Calculated properties

r²SCAN+rVV10 gives CuSn₂ZnO₄ (P4mm, #99) a conventional cell volume of 112.8 Å³ and a number of atoms in the cell of 8.

r²SCAN+rVV10 gives NbSiCSn (R3m, #160) a conventional cell volume (hexagonal axes) of 400.1 Å³ and a number of atoms in the cell of 24.

DFT (r2SCAN) gives Nb₂V₃Fe (P6₃/mmc, #194) a unit cell volume of 173.7 Å³ and a number of atoms in the cell of 12.

DFT (PBEsol) predicts that Ge₂CSe₆ (C222, #21) has a unit cell volume of 528.9 Å³ and a number of formula units Z of 2.

DFT (PBEsol) gives Hf₄Ga₂CN (P3̄m1, #164) a unit-cell volume (8 atoms) of 124.1 Å³.

r²SCAN+U gives Cs₂FeO(PO₄) (Ama2, #40) a cell volume (Z = 4) of 694.4 Å³ and a volume per atom of 19.29 Å³.

r²SCAN+rVV10 predicts that TlCl (P6₃/mmc, #194) has a volume of the unit cell of 127.5 Å³, a number of formula units Z of 2 and a volume per atom of 31.87 Å³.

DFT (r2SCAN) predicts that NaAgGa2S2Te2 (C2) has a unit cell volume of 420.4 Å³ and a number of formula units Z of 2.

hybrid DFT (HSE06) gives TiSe₂ (C2/m, #12) a cell volume of 607.1 Å³ and a number of atoms in the cell of 24.

DFT (r2SCAN) gives Sr₂Pd₄AlSn₃ (P4̄m2, #115) a unit cell volume (Z = 1) of 224.6 Å³.

r²SCAN+D3(BJ)-ATM gives Sc₂CuIn₃ (P3m1, #156) a volume of the conventional unit cell (Z = 1) of 126.4 Å³.

MACE-MPA-0 (machine-learned potential) predicts that AgGaO₂ (P3m1, #156) has a cell volume V (Z = 1) of 55.41 Å³ and a volume per atom of 13.85 Å³.